Computed values

Crystal & Functional & Product of λ and the phonons' mean square energy in r2SCAN, with any correction for spin-orbit coupling [meV²] & Logarithmic mean energy of the phonons that couple [meV] \\
\hline
perovskite Sc$_{3}$AlN & DFT (r2SCAN) & 221 & 30.1 \\